DFT results

SCAN+rVV10 predicts that cubic lithium magnesium mercury arsenide (LiMgHgAs) [F-43m] has a cell volume V of 296.2 Å³ and a number of formula units Z of 4.

r²SCAN gives monoclinic Ba2Sb2Se5 [P21/c] a cell volume V (Z = 2) of 592.2 Å³.

PET-MAD-S 1.6 (machine-learned potential) predicts that hexagonal zirconium gallium antimonide (Zr6GaSb2) [P-62m] has a cell volume V of 200.0 Å³, a number of formula units Z of 1 and a volume per atom of 22.22 Å³.

Stillinger-Weber (force field) gives zinc telluride a cell volume V of 227.1 Å³ and a number of atoms in the cell of 8.

rVV10 predicts that NaInSe2 [R-3m] has a cell volume V (hexagonal axes, Z = 3) of 300.5 Å³.

r²SCAN predicts that monoclinic tantalum silicide (Ta20Si13) [C2/c] has a cell volume V of 2075 Å³, a number of atoms in the cell of 132 and a volume per atom of 15.72 Å³.

OFR2 predicts that tetragonal strontium calcium oxide (SrCaO2) [P4/mmm] has a cell volume V of 61.55 Å³ and a number of formula units Z of 1.

HSE gives monoclinic Pb3STeSe [C2] a cell volume V of 362.3 Å³ and a number of atoms in the cell of 12.

r²SCAN+D3 gives tetragonal YAu2 intermetallic [I4/mmm] a cell volume V (6 atoms) of 122.9 Å³ and a volume per atom of 20.48 Å³.

GGA-PBE predicts that monoclinic sodium hydroxide has a cell volume V of 67.37 Å³, a number of atoms in the cell of 6 and a volume per atom of 11.23 Å³.

r²SCAN+rVV10 predicts that CsRbNaI3 [P21/m] has a cell volume V (12 atoms) of 552.7 Å³.

r²SCAN predicts that monoclinic potassium silver selenide (KAg3Se2) [C2/m] has a cell volume V (24 atoms) of 580.3 Å³.

r²SCAN predicts that tetragonal neptunium selenide (Np2Se5) [P42/nmc] has a cell volume V (14 atoms) of 329.1 Å³ and a volume per atom of 23.51 Å³.

EAM (force field) predicts that tetragonal PtCu3Al4 intermetallic [P4/mmm] (remark: doubtful: it relaxed to a cell whose proportions differ from the given one's by over 8%) has a cell volume V of 118.1 Å³, a number of atoms in the cell of 8 and a volume per atom of 14.76 Å³.

r²SCAN gives tetragonal RuNi3Al4 intermetallic [P4/mmm] a cell volume V (8 atoms) of 97.18 Å³.

r²SCAN predicts that Hf3TiP4 [P-6m2] has a cell volume V (16 atoms) of 276.7 Å³.